Calculated properties

compound	symmetry	theory	result
Na2Cu5Si4O14	P-1, triclinic	r2SCAN	nearest neighbours (Si–O) 1.61 Å; nearest neighbours (Cu–O) 1.87 Å; nearest neighbours (Na–O) 2.32 Å
KAlGeSe3	P21/m	r2SCAN+rVV10	nearest neighbours (Ge–Se) 2.43 Å; nearest neighbours (Al–Se) 2.51 Å; nearest neighbours (K–Se) 3.26 Å
ordered Na1.5Li0.5ThTe3	C2/m, monoclinic	r2SCAN+rVV10	nearest neighbours (Th–Te) 3.12 Å; nearest neighbours (Li–Te) 3.14 Å; nearest neighbours (Na–Te) 3.21 Å
Ba6Au2TlI3	C2/m, monoclinic	r2SCAN+rVV10	nearest neighbours (Ba–Au) 3.23 Å; nearest neighbours (Ba–Tl) 3.40 Å; nearest neighbours (Ba–I) 3.58 Å
SrCa2SnTe4	P2/m	r2SCAN+rVV10	nearest neighbours (Ca–Te) 3.16 Å; nearest neighbours (Sn–Te) 3.23 Å; nearest neighbours (Sr–Te) 3.28 Å
CoNiPt2	Pmmm, orthorhombic	r2SCAN	nearest neighbours (Co–Pt) 2.64 Å; nearest neighbours (Ni–Pt) 2.64 Å
Tl4MnSc3Se8	R-3m, rhombohedral	r2SCAN+rVV10	nearest neighbours (Mn–Se) 2.68 Å; nearest neighbours (Sc–Se) 2.71 Å; nearest neighbours (Tl–Se) 3.21 Å
CsNdCdTe3	Cmcm, orthorhombic	r2SCAN+rVV10	nearest neighbours (Cd–Te) 2.80 Å; nearest neighbours (Nd–Te) 3.19 Å; nearest neighbours (Cs–Te) 3.81 Å
TiVMo	P3m1, trigonal	r2SCAN	nearest neighbours (V–Mo) 2.62 Å; nearest neighbours (Ti–Mo) 2.66 Å
BaYCuCoO5	P4mm, tetragonal	r2SCAN+U	nearest neighbours (Co–O) 1.78 Å; nearest neighbours (Cu–O) 1.94 Å; nearest neighbours (Y–O) 2.35 Å; nearest neighbours (Ba–O) 2.75 Å
V2N	Pbcn	r2SCAN	nearest neighbours (V–N) 1.98 Å
KPd2Se3	R-3m	r2SCAN+rVV10	nearest neighbours (Pd–Se) 2.45 Å; nearest neighbours (K–Pd) 3.31 Å